ZnMn2Te4 (Fd-3m) / DFT-PBE / magnetic moment per formula unit: 7.87 μB
silver orthovanadate (R3m) / r2SCAN+rVV10 / magnetic moment: 0.00 μB per formula unit
Fe2Co2Al (R-3m) / DFT-r2SCAN / magnetic moment: 8.51 μB/formula unit
Nb4MoC5 (I4/m) / DFT-r2SCAN / magnetic moment per formula unit: 0.00 μB